DFT results

Formula  Space group  Theory  Remark  Result
MnFe3B4  Pmm2  r2SCAN  -  total magnetic moment per formula unit 8.31 μB
hexagonal AlCr2TiC2  P63/mmc, hexagonal  PBEsol  other calculations of this phase find no net moment  magnetic moment per formula unit 1.27 μB
tetragonal Zn2Ni5Mn  I4/mmm, tetragonal  r2SCAN  -  total spin moment 0.00 μB per formula unit
orthorhombic MgBr2  Ibam, orthorhombic  HSE06+D3  -  total magnetic moment per formula unit 0.00 μB
Al3Se4  P-3m1  r2SCAN+rVV10  -  net magnetic moment 0.00 μB per formula unit
cubic Os2Sc3Si  Fd-3m, cubic  r2SCAN  the magnetic order is undecided  net magnetic moment 0.57 μB/formula unit
orthorhombic Ir5Sc6Li  Immm, orthorhombic  r2SCAN  -  total spin moment 0.00 μB per formula unit
rhombohedral HfNiO3  R-3, rhombohedral  PBE  other calculations of this phase find no net moment  total magnetic moment 2.0 μB/formula unit
Cs2Li5Bi2  P-3m1  r2SCAN+rVV10  -  total magnetic moment per formula unit 0.00 μB
orthorhombic OsCoRe3  Pmma, orthorhombic  r2SCAN  -  magnetic moment 0.00 μB/formula unit
K2Ga3  I4/mmm  r2SCAN  -  magnetic moment 0.00 μB/formula unit
Ba3AsN  P63/mmc  HSE06  -  total magnetic moment 0.00 μB/formula unit
cubic SnNi2Mg  Fm-3m, cubic  HSE06  -  total magnetic moment 0.00 μB per formula unit
half-Heusler BiCoZr  -  r2SCAN  -  total magnetic moment 0.00 μB per formula unit
rhombohedral Cd6Ag7  R-3m, rhombohedral  r2SCAN+rVV10  -  magnetic moment per formula unit 0.00 μB
orthorhombic Ti8Ga2GeO21  Imm2, orthorhombic  B3LYP  -  total spin moment per formula unit 0.00 μB
monoclinic Co2Ag2Ru3  C2/m, monoclinic  N12  another spin order may be lower  magnetic moment per formula unit 2.71 μB
rhombohedral PdCa7Sr24O32  R3m, rhombohedral  PBE0  the magnetic order is undecided  net magnetic moment 2.00 μB per formula unit
MgHf2N3  Pnma  r2SCAN  -  magnetic moment per formula unit 0.00 μB
trigonal Mn2CaSrO2S2  P3m1, trigonal  r2SCAN  -  total spin moment per formula unit 0.00 μB
orthorhombic MnGdO3  -  PBEsol  -  total magnetic moment 3.0 μB per formula unit
monoclinic Zn11NiMg17  Cm, monoclinic  PBE  -  magnetic moment 0.00 μB/formula unit
orthorhombic BeCs2F4  Pnma, orthorhombic  r2SCAN  -  magnetic moment 0.00 μB per formula unit
orthorhombic GdTeBr  Pmmn, orthorhombic  r2SCAN+D3  -  total spin moment 0.00 μB per formula unit